DFT results

r²SCAN+U run on MnO2 (space group I4/m) finished: max. AM spin splitting = 0.30 eV, average AM spin splitting = 0.056 eV, energy gain of the most stable altermagnetic configuration over the lowest non-altermagnetic one = 4.3 meV per magnetic atom